Calculated properties

Within rev-vdW-DF2, ZnSnS2 (space group No. 166) is found to have a conventional cell volume (hexagonal axes) of 598.8 Å³, a number of atoms in the cell of 24 and a volume per atom of 24.95 Å³.